{"formula": "Ba2IrSi", "sg": "R3m", "xc": "r²SCAN+rVV10", "calculated band gap with spin-orbit coupling [eV]": 0.00}
{"formula": "CaSn3Se4", "sg": "No. 65", "xc": "HSE06 hybrid DFT", "calculated band gap with spin-orbit coupling [eV]": 0.08}